DFT results

MgCu2Zn4 in I4/mmm was studied in DFT-r2SCAN, where its mean atoms-in-molecules (AIM) charge on Mg equals 1.59 e, its mean atoms-in-molecules (AIM) charge on Cu equals -0.20 e and its mean atoms-in-molecules (AIM) charge on Zn equals -0.30 e.
Ba2EuB6O12 in R-3 was studied in DFT-r2SCAN, where its net spin moment equals 0.33 μB per atom.
LaCuOTe in P4/nmm was studied in DFT-r2SCAN, where its energy offset between the first and second valence bands equals 0.00 eV.
Within r2SCAN+rVV10, amorphous C-H (36 at.% H, balance C, 2.759 g/cm3) (remark: a learned potential made the glass) is found to have a modulus of elasticity of 537.459 GPa, a mean coordination number of 3.812, an average bond length of 1.497 Å, an energy of formation ΔEf of 0.340 eV atom⁻¹ and a hydrostatic pressure P of 39.368 GPa.
InCuGa2Te4 in I-42m was studied in PET-OMat-S (machine-learned potential), where its V/N equals 33.1 Å^3/atom.
MnPd2Au2 in C2/m was studied in DFT-r2SCAN, where its formation energy per atom equals -0.31 eV atom⁻¹.
Within r2SCAN with HSE06 band edges, Ba2Si3O8 in P21/c (remark: only lower bounds) is found to have a p-type limit of EF − EV of 0.84 eV.
CaCuP in P63/mmc was studied in DFT-r2SCAN, where its elastic modulus c11 equals 201 GPa, its elastic modulus c12 equals 48.8 GPa, its elastic modulus c13 equals 36.8 GPa, its elastic modulus c33 equals 111 GPa and its elastic modulus c44 equals 45.6 GPa.